DFT results

[r²SCAN+rVV10] K2YbMgBi2 intermetallic (P-4m2, tetragonal) (remark: may be too low, without LO-TO splitting): highest phonon frequency ω_max = 205 cm⁻¹
[r2SCAN] O6RuTe2 (P21/c, monoclinic): highest phonon frequency ω_max = 746 cm⁻¹, first moment of the normalized phonon density of states = 360 cm⁻¹, TD derived from the average phonon frequency = 691 K, largest phonon band gap = 88 cm⁻¹, zero-point vibrational energy (ZPVE) = 67.0 meV/atom, constant-volume specific heat capacity at 298 K = 0.374 kJ/(kg K)
[r2SCAN] alpha-terbium(III) sulfide: highest phonon frequency ω_max = 347 cm⁻¹, first moment of the normalized phonon density of states = 186 cm⁻¹, TD derived from the average phonon frequency = 357 K, largest phonon band gap = 9 cm⁻¹, zero-point vibrational energy (ZPVE) = 34.6 meV/atom, constant-volume specific heat capacity at 298 K = 0.279 kJ/(kg K)
[r²SCAN+rVV10] PbZrO3 (R-3): highest phonon frequency ω_max = 660 cm⁻¹, first moment of the normalized phonon density of states = 294 cm⁻¹, TD derived from the average phonon frequency = 564 K, largest phonon band gap = 19 cm⁻¹, zero-point vibrational energy (ZPVE) = 54.7 meV/atom, constant-volume specific heat capacity at 298 K = 0.295 kJ/(kg K)
[r²SCAN+rVV10] magnesium manganese antimonide (Mg5MnSb4) (P3m1, trigonal): highest phonon frequency ω_max = 297 cm⁻¹, maximum ωLO(Γ) = 263 cm⁻¹, first moment of the normalized phonon density of states = 150 cm⁻¹, TD derived from the average phonon frequency = 288 K, largest phonon band gap = 0 cm⁻¹, zero-point vibrational energy (ZPVE) = 27.9 meV/atom
[r²SCAN+rVV10] orthorhombic cesium lead bromide: highest phonon frequency ω_max = 155 cm⁻¹, maximum ωLO(Γ) = 155 cm⁻¹, first moment of the normalized phonon density of states = 73 cm⁻¹, TD derived from the average phonon frequency = 141 K, largest phonon band gap = 0 cm⁻¹, zero-point vibrational energy (ZPVE) = 13.6 meV/atom
[r2SCAN] AgCuZnF6 (P-31c): highest phonon frequency ω_max = 481 cm⁻¹, maximum ωLO(Γ) = 481 cm⁻¹, first moment of the normalized phonon density of states = 243 cm⁻¹, TD derived from the average phonon frequency = 467 K, largest phonon band gap = 19 cm⁻¹, zero-point vibrational energy (ZPVE) = 45.3 meV/atom